## MgBeSe2 [Cm]
PET-OMAD-S (machine-learned potential) results
unit cell volume (Z = 4): 337.2 Å³

## CaCdBi [I4/mmm]
r²SCAN results
unit cell volume: 341.3 Å³
number of atoms in the cell: 12

## ordered In0.2Ga0.8P0.2As0.8 [R3m]
PBEsol results
unit-cell volume (hexagonal axes, 30 atoms): 695.7 Å³

## ordered Mg0.2Zn0.8S0.8Se0.2 [Imm2]
PET-MAD-S 1.6 (machine-learned potential) results
unit cell volume (20 atoms): 415.7 Å³

## La3AlGe [Pm-3m]
PBEsol results
volume of the unit cell: 180.0 Å³
number of formula units Z: 1
volume per atom: 36.00 Å³

## Bi2Sb2Se3Te3 [Cm]
PET-MAD-S 1.6+D3(BJ) (machine-learned potential) results
unit cell volume: 615.5 Å³
number of formula units Z: 2

## Zr6AgP2 [P-62m]
PET-OMat-S (machine-learned potential) results
unit cell volume (9 atoms): 177.5 Å³

## RhGe [P63mc]
PBE results
unit cell volume (Z = 2): 82.76 Å³

## CdCoO3 [Pm-3m]
SevenNet-l3i5 (machine-learned potential) results
cell volume: 53.30 Å³
number of formula units Z: 1

## ordered LaZr0.5Ti0.5O2N [P2_1]
r²SCAN results
unit cell volume: 265.2 Å³
number of atoms in the cell: 20

## CdPt4PdSb [P4/mmm]
TM results
conventional cell volume (Z = 1): 119.6 Å³

## Mg3Fe4V6O24 [P-1]
r²SCAN results
unit-cell volume (37 atoms): 459.5 Å³

## HfTiVInC [Pmmm]
r²SCAN+SOC results
unit cell volume (Z = 1): 77.79 Å³

## NbGe2 (niobium digermanide) [Cmcm]
PBE results
unit cell volume: 203.5 Å³
number of formula units Z: 4

## ScInSe3 [R3c]
r²SCAN results
unit cell volume (hexagonal axes): 753.3 Å³
number of atoms in the cell: 30

## USb2O6 [Cmc2_1]
r²SCAN+rVV10 results
volume of the conventional unit cell: 561.6 Å³
number of atoms in the cell: 36

## alpha-tungsten monoboride
PBEsol results
unit-cell volume (Z = 8): 164.5 Å³
volume per atom: 10.28 Å³

## GeSe2 (germanium(IV) selenide) [P3_121]
HSE06 results
cell volume V (Z = 3): 247.6 Å³

## Sr3Sn2O7 [Cmcm]
SevenNet-0 (machine-learned potential) results
unit cell volume (48 atoms): 706.8 Å³
volume per atom: 14.72 Å³

## CaYIr2Ga [Imm2]
r²SCAN results
cell volume (Z = 2): 201.6 Å³
volume per atom: 20.16 Å³

## Ti2CSi MAX phase
SCAN results
unit cell volume (Z = 2): 102.6 Å³
volume per atom: 12.83 Å³

## Cd(SeH)Br [C2/m]
r²SCAN+rVV10 results
volume of the unit cell: 417.1 Å³
number of formula units Z: 4

## TaVO5 [I4mm]
r²SCAN results
cell volume V: 238.0 Å³
number of atoms in the cell: 14

## scheelite zirconium orthogermanate
PBEsol results
volume of the unit cell (Z = 4): 249.7 Å³

## Rh2NiZn3 [P-3m1]
MACE-MPA-0 (machine-learned potential) results
unit cell volume (12 atoms): 160.0 Å³

## EuGe2-type calcium disilicide [P-3m1]
WC results
unit cell volume (Z = 1): 63.19 Å³

## RaBiO2Br [Cmcm]
r²SCAN+rVV10 results
cell volume V: 479.6 Å³
number of atoms in the cell: 20

## PtCo4Ni3 [Pmm2]
PBEsol results
unit cell volume: 88.79 Å³
number of formula units Z: 1

## Tl2O (dithallium oxide) [R-3m]
SCAN results
cell volume V (hexagonal axes): 421.0 Å³
number of formula units Z: 6
volume per atom: 23.39 Å³

## SrNi3Sn4O12 [Im-3]
PBE+U results
volume of the unit cell (40 atoms): 478.8 Å³
volume per atom: 11.97 Å³

## LaY2Sb [Cmcm]
r²SCAN+rVV10 results
conventional cell volume: 506.2 Å³
number of atoms in the cell: 16
volume per atom: 31.64 Å³

## BaAg2 [Cmmm]
BEEF-vdW results
conventional cell volume: 188.6 Å³
number of atoms in the cell: 6